Calculated properties

tetragonal Rb2TeCl4 in #139 by an optimally tuned hybrid with spin-orbit coupling => calculated band gap E_g 4.85 eV
rhombohedral Al4Ga3P6As in #160 by HSE06 hybrid DFT => calculated band gap E_g 1.83 eV
Co0.5Mg0.5F2 in P42/mnm, random alloy by HSE06 hybrid DFT => calculated band gap E_g 5.04 eV
Sr2RuZnO6 in C2/m by BLYP+U => calculated band gap E_g 0.00 eV
tetragonal Co4HfGe6 in #121, (001) slab, 12.8 Å film by HSE06 hybrid DFT => calculated band gap E_g 0.00 eV
triclinic C17H12ClN3O5 in #2 by r²SCAN+rVV10 => calculated band gap E_g 2.14 eV
cubic GaZrRu2 in #225 by r2SCAN meta-GGA => calculated band gap E_g 0.00 eV
monoclinic Li6Rb5B11O22 in #5 by HSE06+D3 => calculated band gap E_g 6.23 eV
hexagonal BeNaP in #194, (11-20) slab, 3.7 Å film by HSE06 hybrid DFT => calculated band gap E_g 2.63 eV
hexagonal WZrN2 in #174, -3% biaxial strain in the (0001) plane by DFT (PBEsol) => calculated band gap E_g 0.00 eV
Si(BO3)F in R3 by HSE06 hybrid DFT => calculated band gap E_g 8.06 eV
orthorhombic TaCr3Cu2S8 in #51 by HSE06 hybrid DFT => calculated band gap E_g 0.00 eV
orthorhombic Zr3BiCa23RbO32 in #38 by r²SCAN0 => calculated band gap E_g 4.84 eV
monoclinic Ga2Zn5Cu12 in #12 by r2SCAN meta-GGA => calculated band gap E_g 0.00 eV
tetragonal Fe4Pd3Pt in #139 by r2SCAN meta-GGA => calculated band gap E_g 0.00 eV
orthorhombic FeTa2Ge6 in #71 by r2SCAN meta-GGA => calculated band gap E_g 0.00 eV
monoclinic C10H8N6 in #4, at 0.5 GPa by DFT-LDA => calculated band gap E_g 3.62 eV
cubic OsTe2 in #205 by r²SCANh => calculated band gap E_g 0.55 eV
rhombohedral AgRbB2Cl8 in #148 by HSE06 hybrid DFT => calculated band gap E_g 5.75 eV
Cs4AsBr in C2/c by HSE06 hybrid DFT => calculated band gap E_g 0.43 eV
monoclinic PbCu4SiS4Se2 in #8 by HISS (remark: doubtful) => calculated band gap E_g 0.28 eV
tetragonal NpBaCs2F8 in #119 by HSE06 hybrid DFT => calculated band gap E_g 4.15 eV
trigonal Zr2CN4 in #164 by PBE0 => calculated band gap E_g 3.76 eV
Ta4WTi in P4/mmm by DFT (PBEsol) => calculated band gap E_g 0.00 eV
ZrNi2Si2 in I4/mmm, -2.25% biaxial strain in the (110) plane, other dimensions held by HSE06 hybrid DFT => calculated band gap E_g 0.00 eV
tetragonal PbFeCa2O6 in #87, on the lattice of Sr2FePbO6 by r2SCAN meta-GGA => calculated band gap E_g 0.00 eV
Nd2Bi2Ti3O12 in Aea2 by HSE06 hybrid DFT (remark: 4f levels left out) => calculated band gap E_g 3.66 eV; vs experimental value: Nd2Bi2Ti3O12 (phase not stated): optical gap = 4.13 eV (film)
trigonal WSTe in #164 by HSE06 hybrid DFT => calculated band gap E_g 0.00 eV
monoclinic AlCrSe3 in #11, isolated sheet, 1 layer by HISS => calculated band gap E_g 1.99 eV
orthorhombic PdLa2Si in #38 by r2SCAN meta-GGA => calculated band gap E_g 0.00 eV
hexagonal Al2Sc in #194 by DFT (PBEsol) => calculated band gap E_g 0.00 eV; vs experimental value: Al2Sc (C15 (Cu2Mg type), Fd-3m): band gap = 0 eV (a metal, no gap)
monoclinic Pb2Ag2S3 in #12 by LC-ωPBE => calculated band gap E_g 5.27 eV